We ran r2SCAN on HfFeCo$_4$ in F$\bar{4}$3m and found that its energy above the ground-state hull is 63 meV per atom, its cohesive energy is 5.16 eV atom⁻¹, its density of states at the Fermi level is 0.64 per eV per atom, its band-structure Sommerfeld coefficient γ$_{band}$ is 9.06 mJ/(mol K²), its D$_{calc}$ is 10.34 g/cm3 and its SOC-corrected formation energy is -0.172 eV atom⁻¹.

When MnFe$_2$Ir in I4/mmm is calculated with r2SCAN, the energy above the ground-state hull is 83 meV per atom, the cohesive energy is 5.08 eV atom⁻¹, the density of states at the Fermi level is 0.51 per eV per atom, the band-structure Sommerfeld coefficient γ$_{band}$ is 4.84 mJ/(mol K²), the D$_{calc}$ is 11.52 g/cm3 and the SOC-corrected formation energy is -0.159 eV atom⁻¹.

We ran r2SCAN on yttrium carbodiimide (Y2(CN2)3) in R$\bar{3}$c and found that its vibrational entropy at 50 K is 16 J/(mol K), its vibrational entropy at 100 K is 55 J/(mol K), its vibrational entropy at 200 K is 135 J/(mol K), its vibrational entropy at 298 K is 201 J/(mol K), its vibrational entropy at 600 K is 343 J/(mol K) and its vibrational entropy at 1000 K is 465 J/(mol K).

When Y$_2$Co$_2$CIn$_2$ in C2/m (at 10 GPa) is calculated with PBEsol+DMFT, the Sommerfeld coefficient γ is 11.984 mJ/(mol K²).